Calculated properties

r²SCAN run on Au2K4O (No. 139) finished: mean linear thermal expansion coefficient at room temperature within the full quasi-harmonic approximation (r2SCAN) = 37.5 ×10⁻⁶ K⁻¹, r²SCAN percentage of the remaining modes' thermal expansion offset at room temperature by modes that stiffen with increasing volume = 1 %, adiabatic temperature change with pressure dT_ad/dP (300 K, r2SCAN) = 22.2 K/GPa
r²SCAN run on Li2LaIn (Fm-3m) finished: mean linear thermal expansion coefficient at room temperature within the full quasi-harmonic approximation (r2SCAN) = 22.2 ×10⁻⁶ K⁻¹, percentage of the positive CTE contribution offset by negative-Grüneisen modes at room temperature (r2SCAN) = 0.0 %